We ran DFT-r2SCAN on the gadolinium scandium oxide GdScO3 (R-3c, No. 167) and found that its ΔEf is -3.73 eV per atom.